{"formula": "Y₄NiMn₃O₁₂", "sg": "P-1, #2", "xc": "r2SCAN+U", "hole mass (at 5° from [1−10]) [m_e]": 0.62, "hole mass (at 11° from the normal to the ab plane) [m_e]": 1.8, "hole mass (at 12° from [110]) [m_e]": 3.4}